r²SCAN+rVV10 gives AgSb₂ [P2₁/c] an energy above the hull (EAH) of 90 meV per atom, a cohesive energy Ec of 2.83 eV atom⁻¹, a ρ of 6.65 g/cm3 and a formation energy with SOC of 0.092 eV atom⁻¹.

r²SCAN+rVV10 predicts that C₄H₃AgN₂O [P2₁/c] has an energy above the hull (EAH) of 249 meV per atom, a cohesive energy Ec of 4.98 eV atom⁻¹ and a ρ of 3.13 g/cm3.

r2SCAN meta-GGA predicts that HgNaF₄ [C2/m] has an energy above the hull (EAH) of 34 meV per atom, a cohesive energy Ec of 2.72 eV atom⁻¹, a ρ of 5.89 g/cm3 and a formation energy with SOC of -1.881 eV atom⁻¹.

r²SCAN+rVV10 gives Ca₂AgTlBr₆ [R3] an energy above the hull (EAH) of 51 meV per atom, a cohesive energy Ec of 3.50 eV atom⁻¹, a ρ of 4.55 g/cm3 and a formation energy with SOC of -1.597 eV atom⁻¹.

r2SCAN meta-GGA predicts that AuBi₂GdO₆ [P2/m] has an energy above the hull (EAH) of 0.0 meV per atom, a cohesive energy Ec of 4.58 eV atom⁻¹, a ρ of 9.57 g/cm3 and a formation energy with SOC of -1.593 eV atom⁻¹.

r²SCAN+rVV10 predicts that MnCeCsSe₃ [Cmcm] has an energy above the hull (EAH) of 6 meV per atom, a cohesive energy Ec of 4.46 eV atom⁻¹ and a ρ of 4.85 g/cm3.

r²SCAN+rVV10 gives CeSrK₂Se₄ [P2/m] an energy above the hull (EAH) of 13 meV per atom, a cohesive energy Ec of 4.26 eV atom⁻¹ and a ρ of 4.16 g/cm3.

r²SCAN+rVV10 predicts that C₉H₁₁N₃O₂S [Cc] has an energy above the hull (EAH) of 220 meV per atom, a cohesive energy Ec of 4.73 eV atom⁻¹ and a ρ of 1.58 g/cm3.

r²SCAN+rVV10 predicts that K2CuNbS4 [Fddd] has an energy above the hull (EAH) of 7 meV per atom, a cohesive energy Ec of 4.35 eV atom⁻¹ and a ρ of 2.95 g/cm3.

r²SCAN+U gives HfPtMnO₆ [P4₂nm] an energy above the hull (EAH) of 67 meV per atom, a ρ of 8.86 g/cm3 and a formation energy with SOC of -2.098 eV atom⁻¹.

r²SCAN+U+rVV10 gives MnCo₅O₁₂ [C2/m] an energy above the hull (EAH) of 183 meV per atom and a ρ of 5.02 g/cm3.

r2SCAN meta-GGA gives MnBa₅N₅ [C2/m] an energy above the hull (EAH) of 0.0 meV per atom, a cohesive energy Ec of 4.20 eV atom⁻¹ and a ρ of 4.97 g/cm3.